First-principles data

LDA predicts that MnCo2Ni (space group P4/mmm) (remark: not the ground state; doubtful) has a lowest Γ-point phonon frequency excluding acoustic modes (imaginary reported as negative) of 181.4 cm⁻¹.
HSE06+D3(BJ) gives NbTe2 (space group P63/mmc) a lowest Γ-point phonon frequency excluding acoustic modes (imaginary reported as negative) of 26.72 cm⁻¹.
r2SCAN predicts that Ag2Hf (space group #129) (at 2.5 gigapascals) has a lowest Γ-point phonon frequency excluding acoustic modes (imaginary reported as negative) of 66.90 cm⁻¹.
HSE06+D3(BJ) gives OCl2 (space group #141) a lowest Γ-point phonon frequency excluding acoustic modes (imaginary reported as negative) of 54.76 cm⁻¹.
LDA predicts that PbNiRhCd (space group #216) has a lowest Γ-point phonon frequency excluding acoustic modes (imaginary reported as negative) of 92.85 cm⁻¹.
PBEsol gives K2TeBr4I2 (space group #87) (-1.5% (001) biaxial strain) a lowest Γ-point phonon frequency excluding acoustic modes (imaginary reported as negative) of 19.14 cm⁻¹, an average electronic part of the relative permittivity of 4.818, a n_avg (long-wavelength limit, mean over directions) of 2.195 and an optical anisotropy Δn (n_e − n_o) of 0.193.
HSE06 predicts that AlGa3BP5 (space group #160) has a lowest Γ-point phonon frequency excluding acoustic modes (imaginary reported as negative) of 65.07 cm⁻¹.
r2SCAN gives PdRhWV (space group #47) a lowest Γ-point phonon frequency excluding acoustic modes (imaginary reported as negative) of 119.8 cm⁻¹.
HSE06 predicts that ZnPtZr (space group #189) has a lowest Γ-point phonon frequency excluding acoustic modes (imaginary reported as negative) of 94.67 cm⁻¹.
SevenNet-l3i5 (machine-learned potential) gives Sn4Au3 (space group #12) a lowest Γ-point phonon frequency excluding acoustic modes (imaginary reported as negative) of 15.59 cm⁻¹.
PET-MAD-S 1.6 (machine-learned potential) predicts that Cu3AuZn4 (space group P4/mmm) has a lowest Γ-point phonon frequency excluding acoustic modes (imaginary reported as negative) of 63.42 cm⁻¹.
PET-OMat-S (machine-learned potential) predicts that Fe3CrHf4 (space group #123) has a lowest Γ-point phonon frequency excluding acoustic modes (imaginary reported as negative) of 53.36 cm⁻¹.
PET-OMat-S (machine-learned potential) predicts that Al7Ni (space group #225) has a lowest Γ-point phonon frequency excluding acoustic modes (imaginary reported as negative) of 27.86 cm⁻¹.
HSE06 predicts that ordered Ta3Mo0.5W1.5 (space group #38) has a lowest Γ-point phonon frequency excluding acoustic modes (imaginary reported as negative) of 63.59 cm⁻¹.
MACE-MPA-0 (machine-learned potential) predicts that Heusler SnCo2Sc has a lowest Γ-point phonon frequency excluding acoustic modes (imaginary reported as negative) of 182.0 cm⁻¹.
r2SCAN predicts that B19 RhMo (space group #51) has a lowest Γ-point phonon frequency excluding acoustic modes (imaginary reported as negative) of 42.08 cm⁻¹.